Computed values

[r²SCAN] LaMgNiAl in Cmc21, No. 36: V_zz(Al) = 1.11 ×10²¹ V/m², Al quadrupolar asymmetry parameter η_Q = 0.01, magnitude of C_Q(Al) = 3.92 MHz, highest NQR transition frequency for Al = 1.18 MHz
[r²SCAN+U] Fe11InO16 in Cmcm, No. 63: V_zz(In) = 3.37 ×10²¹ V/m², In quadrupolar asymmetry parameter η_Q = 0.24, magnitude of C_Q(In) = 63.0 MHz, highest NQR transition frequency for In = 10.4 MHz
[r²SCAN+rVV10] Hg3Te3SO12 in P-1, No. 2: V_zz(S) = 0.91 ×10²¹ V/m², S quadrupolar asymmetry parameter η_Q = 0.37, magnitude of C_Q(S) = 1.53 MHz, highest NQR transition frequency for S = 0.781 MHz
[r²SCAN+U+rVV10] SrPb2MnBr8 in P2/m, No. 10: V_zz(Sr) = 3.19 ×10²¹ V/m², Sr quadrupolar asymmetry parameter η_Q = 0.67, magnitude of C_Q(Sr) = 23.5 MHz, highest NQR transition frequency for Sr = 3.78 MHz, V_zz(Pb) = 3.21 ×10²¹ V/m², Pb quadrupolar asymmetry parameter η_Q = 0.80
[r²SCAN] Y6CdSi2S14 in P3, No. 143: V_zz(Cd) = 0.45 ×10²¹ V/m², Cd quadrupolar asymmetry parameter η_Q = 0.00
[r²SCAN+U+rVV10] HgFeO3 in P21/m, No. 11: V_zz(Fe) = -1.64 ×10²¹ V/m², Fe quadrupolar asymmetry parameter η_Q = 0.49
[r²SCAN] Mg2VNi9 in P4/mmm, No. 123: V_zz(Mg) = 0.03 ×10²¹ V/m², V_zz(V) = -0.19 ×10²¹ V/m², V quadrupolar asymmetry parameter η_Q = 0.00, magnitude of C_Q(V) = 0.239 MHz, highest NQR transition frequency for V = 0.051 MHz
[r²SCAN+rVV10] KNiAs in C2/m, No. 12: V_zz(K) = -1.34 ×10²¹ V/m², K quadrupolar asymmetry parameter η_Q = 0.83, magnitude of C_Q(K) = 1.95 MHz, highest NQR transition frequency for K = 1.08 MHz, V_zz(Ni) = 3.83 ×10²¹ V/m², Ni quadrupolar asymmetry parameter η_Q = 0.38
[r²SCAN] Ti3Rh in Pm-3n, No. 223: V_zz(Ti) = 5.55 ×10²¹ V/m², Ti quadrupolar asymmetry parameter η_Q = 0.03, magnitude of C_Q(Ti) = 33.1 MHz, highest NQR transition frequency for Ti = 7.10 MHz, V_zz(Rh) = -0.38 ×10²¹ V/m², Rh quadrupolar asymmetry parameter η_Q = 0.60
[r²SCAN] Ni2Pd4Cu3 in C2/m, No. 12: V_zz(Ni) = 0.43 ×10²¹ V/m², Ni quadrupolar asymmetry parameter η_Q = 0.13, magnitude of C_Q(Ni) = 1.68 MHz, highest NQR transition frequency for Ni = 0.843 MHz
[r²SCAN] Ti2PtAs2 in P63/mmc, No. 194: V_zz(Ti) = -0.56 ×10²¹ V/m², Ti quadrupolar asymmetry parameter η_Q = 0.00, magnitude of C_Q(Ti) = 3.37 MHz, highest NQR transition frequency for Ti = 0.722 MHz
[r²SCAN] ordered Zr0.2Ti0.8Ru in P4/mmm, No. 123: V_zz(Zr) = -0.18 ×10²¹ V/m², Zr quadrupolar asymmetry parameter η_Q = 0.00, magnitude of C_Q(Zr) = 0.769 MHz, highest NQR transition frequency for Zr = 0.231 MHz
[r²SCAN] Sr2ScGaS5 in Cmc21, No. 36: V_zz(Sc) = 1.01 ×10²¹ V/m², Sc quadrupolar asymmetry parameter η_Q = 0.27, magnitude of C_Q(Sc) = 5.35 MHz, highest NQR transition frequency for Sc = 1.14 MHz, V_zz(Ga) = -4.91 ×10²¹ V/m², Ga quadrupolar asymmetry parameter η_Q = 0.70
[r²SCAN] CdThV2O8 in I-4m2, No. 119: V_zz(Cd) = 4.52 ×10²¹ V/m², Cd quadrupolar asymmetry parameter η_Q = 0.00, V_zz(Th) = 13.2 ×10²¹ V/m², Th quadrupolar asymmetry parameter η_Q = 0.00, magnitude of C_Q(Th) = 994 MHz, highest NQR transition frequency for Th = 298 MHz
[r²SCAN+rVV10] MnCrS4 in P2/m, No. 10: V_zz(Mn) = -0.34 ×10²¹ V/m², Mn quadrupolar asymmetry parameter η_Q = 0.82, magnitude of C_Q(Mn) = 2.75 MHz, highest NQR transition frequency for Mn = 0.749 MHz, V_zz(Cr) = -0.70 ×10²¹ V/m², Cr quadrupolar asymmetry parameter η_Q = 0.67
[r²SCAN+rVV10] K2Np2VS6 in C2/m, No. 12: V_zz(K) = -2.01 ×10²¹ V/m², K quadrupolar asymmetry parameter η_Q = 0.05, magnitude of C_Q(K) = 2.93 MHz, highest NQR transition frequency for K = 1.47 MHz, V_zz(V) = -2.04 ×10²¹ V/m², V quadrupolar asymmetry parameter η_Q = 0.31
[r²SCAN+rVV10] RaClF in P4/nmm, No. 129: V_zz(F) = 0.019 ×10²¹ V/m², F quadrupolar asymmetry parameter η_Q = 0.00
[r²SCAN+rVV10] BaCuSnAs2 in C2/m: V_zz(Ba) = -3.80 ×10²¹ V/m², Ba quadrupolar asymmetry parameter η_Q = 0.59, magnitude of C_Q(Ba) = 21.7 MHz, highest NQR transition frequency for Ba = 11.5 MHz, V_zz(Cu) = 2.68 ×10²¹ V/m², Cu quadrupolar asymmetry parameter η_Q = 0.54
[r²SCAN] CaAg3Zn in I4mm, No. 107: V_zz(Ca) = 1.11 ×10²¹ V/m², Ca quadrupolar asymmetry parameter η_Q = 0.00, magnitude of C_Q(Ca) = 1.09 MHz, highest NQR transition frequency for Ca = 0.234 MHz, V_zz(Zn) = -3.74 ×10²¹ V/m², Zn quadrupolar asymmetry parameter η_Q = 0.00
[r²SCAN] TaAs2 (tantalum diarsenide) in C2/m, No. 12: V_zz(Ta) = -15.6 ×10²¹ V/m², Ta quadrupolar asymmetry parameter η_Q = 0.37, magnitude of C_Q(Ta) = 1195 MHz, highest NQR transition frequency for Ta = 252 MHz
[r²SCAN+rVV10] SnSe in I4mm: V_zz(Sn) = -1.12 ×10²¹ V/m², Sn quadrupolar asymmetry parameter η_Q = 0.00, V_zz(Se) = 0.47 ×10²¹ V/m², Se quadrupolar asymmetry parameter η_Q = 0.00
[r²SCAN+rVV10] Na3Cr2PaTe6 in C2/m, No. 12: V_zz(Cr) = -0.43 ×10²¹ V/m², Cr quadrupolar asymmetry parameter η_Q = 0.42, magnitude of C_Q(Cr) = 1.57 MHz, highest NQR transition frequency for Cr = 0.806 MHz
[r²SCAN] EuMnOsP2 in I-4m2: V_zz(Eu) = -5.08 ×10²¹ V/m², Eu quadrupolar asymmetry parameter η_Q = 0.31, magnitude of C_Q(Eu) = 111 MHz, highest NQR transition frequency for Eu = 32.7 MHz, V_zz(Mn) = 3.19 ×10²¹ V/m², Mn quadrupolar asymmetry parameter η_Q = 0.19
[r²SCAN] Ni7GaAs2 in I4/mmm: V_zz(Ga) = -1.87 ×10²¹ V/m², Ga quadrupolar asymmetry parameter η_Q = 0.00, magnitude of C_Q(Ga) = 7.72 MHz, highest NQR transition frequency for Ga = 3.86 MHz, V_zz(As) = -0.60 ×10²¹ V/m², As quadrupolar asymmetry parameter η_Q = 0.00
[r²SCAN] GdNiAl4Ge2 in R-3m, No. 166: V_zz(Gd) = 2.35 ×10²¹ V/m², Gd quadrupolar asymmetry parameter η_Q = 0.00, magnitude of C_Q(Gd) = 72.2 MHz, highest NQR transition frequency for Gd = 36.1 MHz, V_zz(Ni) = -0.92 ×10²¹ V/m², Ni quadrupolar asymmetry parameter η_Q = 0.00
[r²SCAN] ordered Mo3Ge0.5Si0.5 in Pm-3, No. 200: V_zz(Mo) = 3.84 ×10²¹ V/m², Mo quadrupolar asymmetry parameter η_Q = 0.45, magnitude of C_Q(Mo) = 2.04 MHz, highest NQR transition frequency for Mo = 0.591 MHz, V_zz(Ge) = 0.00 ×10²¹ V/m², V_zz(Si) = 0.00 ×10²¹ V/m²
[r²SCAN] Sc3Zn4Al2 in C2/m, No. 12: V_zz(Al) = 2.24 ×10²¹ V/m², Al quadrupolar asymmetry parameter η_Q = 0.11, magnitude of C_Q(Al) = 7.95 MHz, highest NQR transition frequency for Al = 2.38 MHz
[r²SCAN] Sc2V4Fe3C3 in C2/c: V_zz(Sc) = -1.04 ×10²¹ V/m², Sc quadrupolar asymmetry parameter η_Q = 0.62, magnitude of C_Q(Sc) = 5.54 MHz, highest NQR transition frequency for Sc = 1.14 MHz
[r²SCAN+rVV10] NaLaPo2 in R-3m, No. 166: V_zz(Na) = 0.00 ×10²¹ V/m², V_zz(La) = 0.98 ×10²¹ V/m², La quadrupolar asymmetry parameter η_Q = 0.00, magnitude of C_Q(La) = 4.89 MHz, highest NQR transition frequency for La = 1.05 MHz, V_zz(Po) = 0.143 ×10²¹ V/m²
[r²SCAN+rVV10] ordered Cs0.625Rb0.375Br in R-3m, No. 166: V_zz(Rb) = -0.65 ×10²¹ V/m², Rb quadrupolar asymmetry parameter η_Q = 0.99, magnitude of C_Q(Rb) = 2.11 MHz, highest NQR transition frequency for Rb = 1.22 MHz
[r²SCAN] MgZn6Ga12 in R-3, No. 148: V_zz(Mg) = 2.49 ×10²¹ V/m², Mg quadrupolar asymmetry parameter η_Q = 0.00, magnitude of C_Q(Mg) = 12.0 MHz, highest NQR transition frequency for Mg = 3.60 MHz, V_zz(Zn) = -2.12 ×10²¹ V/m², Zn quadrupolar asymmetry parameter η_Q = 0.98
[r²SCAN] KSr2OsO5 in Immm, No. 71: V_zz(K) = 2.94 ×10²¹ V/m², K quadrupolar asymmetry parameter η_Q = 0.07, magnitude of C_Q(K) = 4.28 MHz, highest NQR transition frequency for K = 2.14 MHz, V_zz(Sr) = 4.64 ×10²¹ V/m², Sr quadrupolar asymmetry parameter η_Q = 0.51